First-principles data

Compound & Space group & Theory & Remark & Result \\
\hline
Be$_{2}$PN$_{3}$ & Cmc2$_{1}$ & HSE06 & - & total magnetic moment per atom 0.0 Bohr magnetons per atom \\
LaPd6Al & P4/mmm & r2SCAN & metallic, and in good metals electrons carry most of the heat & B/G ratio 3.49; speed of longitudinal sound waves 4.36 km/s; transverse sound velocity 1.98 km/s; mean acoustic wave velocity 2.24 km/s; T$_{D}$ 261 K; theoretical minimum κ$_{L}$ 0.71 W/mK \\
Na$_{2}$PmHoSe$_{4}$ & P2/m & r2SCAN+rVV10 & - & Ho–Se nearest-neighbor distance 2.86 Å; Pm–Se nearest-neighbor distance 2.92 Å; Na–Se nearest-neighbor distance 2.98 Å \\
La$_{4}$CuNiO$_{8}$ & C2/m & r2SCAN+U & - & energy above the ground-state hull 27 meV per atom; mass density 7.05 g/cc \\
BaAuScTe3 & Pnma & r2SCAN+rVV10 & - & hole effective mass along the b axis 0.19 m0; hole effective mass along the c axis 0.67 m0; effective mass of holes in the a direction 1.1 m0 \\
RbNbS$_{6}$ & Cc & r2SCAN+rVV10 & - & average volume per atom 25 Å^3/atom \\
ScAu & P2$_{1}$/m & r2SCAN & - & C$_{46}$ -2.3 GPa \\
PrCuSn & P6$_{3}$/mmc & r2SCAN & - & electronic density of states N(E$_{F}$) with SO coupling 0.25 per eV per atom \\
Pt$_{4}$Pd$_{3}$Al & I4/mmm & r2SCAN & - & lowest optical phonon frequency at Γ (imaginary shown as negative) 72.55 1/cm \\
Ga$_{21.1}$Zn$_{11.4}$In$_{9.7}$O$_{57.7}$ glass & - & r2SCAN+rVV10 & a learned potential made the glass & ρ 5.77 g/cc \\
platinum dioxide (010)/cubic cadmium selenide (110) heterointerface & - & r2SCAN+rVV10 with HSE06 band edges & - & valence band lineup (PtO$_{2}$ measured from CdSe) 0.35 eV; conduction band lineup (PtO$_{2}$ measured from CdSe) 1.08 eV \\
BaZnSi & P6$_{3}$/mmc & r2SCAN, from the Fermi surface & - & mean free-carrier plasma frequency ω$_{pl}$ 2.01 eV \\